[DFT-r2SCAN] MnVWTe6 [P3m1] (remark: the magnetic order is undecided): net spin moment = 0.47 μ_B/atom
[DFT-r2SCAN] Mg₂Ni₄AsP₃ [#38], +5.4% shear strain between [100] and [001]: DOS within ~0.2 eV of E_F = 0.421 states/eV per atom, E_strained − E_unstrained = 3.941 meV atom⁻¹, shear stress σ_s = 1.746 GPa
[vdW-DF2] BaPtGa [P63/mmc], on the lattice of SrPtGa: DOS within ~0.2 eV of E_F = 0.675 states/eV per atom
[r²SCAN, by a search for non-collinear orders] MnCu₅ [#12]: net magnetic moment (non-collinear calculation) = 4.12 μB per formula unit
[r²SCAN+rVV10] AgTaF₆(001) [P4₂/mcm]/ZrO₂(100) [Pca2₁] interface: W_sep = 1.58 J m-2, shortest interatomic distance across the interface = 1.94 Å, interface dipole Δ = -0.188 eV
[DFT-r2SCAN] Cu3Au4Al2 [C2/m]: bare intraband plasma frequency ħω_p = 8.30 eV, lowest principal unscreened plasma frequency = 8.01 eV, −ε′/ε″ (633 nm) = 1.3, absorptance averaged over the solar spectrum in the opaque limit = 22 %, T_lum (film thickness 10 nm) = 39 %, hyperbolic spectral bandwidth Δ(ħω) = 0.00 eV
[r²SCAN+rVV10] PdC₈O₂N₂H₁₀I₂ [#2]: energy offset between the first and second valence bands = 0.23 eV
[DFT-r2SCAN] Y₂MgIr₃Si₄ [#115]: ⟨V_Bader⟩(Y) = 14.9 Å3, ⟨V_Bader⟩(Mg) = 5.4 Å3, ⟨V_Bader⟩(Ir) = 26.5 Å3, ⟨V_Bader⟩(Si) = 14.4 Å3